Within DFT (PBEsol), HfC in #186 is found to have a volume of the unit cell of 113.6 Å³ and a number of atoms in the cell of 8. AlGaIn2Se4 in #5 was studied in DFT (PBEsol), where its volume of the unit cell equals 429.3 Å³ and its number of formula units Z equals 2. Y2InHf2N5 in R-3m was studied in DFT (PBE), where its volume of the unit cell (hexagonal axes, Z = 3) equals 433.6 Å³. ZrSc2MgO in #123 was studied in DFT (r2SCAN), where its cell volume equals 90.04 Å³ and its number of atoms in the cell equals 5.